DFT (r2SCAN) gives Mg6ZrS8 in Fm-3m (T = 600 K) a lattice thermal conductivity of 2.0 W m⁻¹ K⁻¹, a κ_lat without phonon-isotope scattering of 2.0 W m⁻¹ K⁻¹, a lattice thermal conductivity at a grain size of 100 nm of 1.7 W m⁻¹ K⁻¹, a thermal diffusivity due to phonons of 0.92 mm²/s, a volumetric specific heat at constant volume of 2.13 MJ/(m³ K) and a heat-capacity-weighted phonon–phonon linewidth in per cent of frequency of 5.8.
DFT (r2SCAN) predicts that Lu4ScTl5 in P4/mmm has a density ρ of 11.77 g/cm3, an average distance from each atom to its closest neighbor of 3.205 angstrom, a unit-cell edge length a of 3.455 angstrom, a unit-cell parameter c of 20.88 angstrom and an average of the 12 shortest interatomic distances from the Tl site of 3.295 angstrom.
DFT (r2SCAN) predicts that Na5CoH8 in Cmmm has an effective mass of holes in the c direction of 45 m_0.
hybrid DFT (HSE06) predicts that In3Ga5P2As6 in R3m (at 2 GPa) has a calculated band gap Eg of 0.81 eV.
DFT (r2SCAN) predicts that NbGaAl2 in I-4m2 has a ħω_p of 1.37 eV, an rms band velocity at the Fermi level of 2.61 ×10⁵ m/s, a ρλ of 80.0 ×10⁻¹⁶ Ω m², a smallest principal plasma frequency of 1.00 eV, a largest intraband plasma frequency of 1.90 eV and a resistivity × MFP along the best axis of 44.4 ×10⁻¹⁶ Ω m².
DFT (r2SCAN) predicts that Sr2MgRh4P3 in P-4m2 has a volume-normalized absorption cross section of a small nanosphere in water (400–700 nm) of 20 μm²/μm³ and a volume-normalized absorption cross section of a small nanosphere in water (700–1350 nm) of 5.8 μm²/μm³.
hybrid DFT (HSE06) predicts that RhZnCu4 in F-43m (lattice parameters set to RhAuCu4 values) has a calculated band gap Eg of 0.00 eV.
r²SCAN+rVV10 predicts that C6H10Br2Cl2CuN8 in P21/c has an effective hole mass in the layer plane of 1.0 m_0, an effective hole mass for density of states calculations of 1.5 m_0, a hole effective density of states (Nv) at 300 K of 4.5e+19 cm^-3, a VB1–VB2 splitting in the spin channel of the VBM of 0.32 eV and a separation of the valence-band edges of the two spin channels of 0.44 eV.
DFT (PBEsol) predicts that Sc4GaAs5 in Imm2 (lattice parameters set to In4GaAs5 values) has a frequency of the lowest Γ-point optical mode (negative values denote imaginary frequencies) of 30.89 1/cm.
HSE06 with spin–orbit coupling gives InGaAsP in R3m a thermoelectric power of the undoped crystal parallel to the a axis at 300 K of -425 uV/K, a thermoelectric power of the undoped crystal parallel to the a axis at 600 K of -269 uV/K, a thermoelectric power of the undoped crystal parallel to the a axis at 900 K of -192 uV/K, an intrinsic Scc(300 K) of -937 uV/K, an intrinsic Scc(600 K) of -478 uV/K and an intrinsic Scc(900 K) of -315 uV/K.
DFT (r2SCAN) gives SrIrTeO6(0001) surface in P312 (terminated by a half layer of IrTe, with 3 O beneath) a specific surface energy of 1.18 J/m2.
r²SCAN+rVV10 shifted to the HSE06 gap gives CaCdI4 in C2/m a principal refractive index at 589 nm (axis close to the bc-plane normal) of 2.16, a 589 nm refractive index for polarization 6° off the c-axis of 2.19 and an index of refraction along b at a wavelength of 589 nm of 2.19.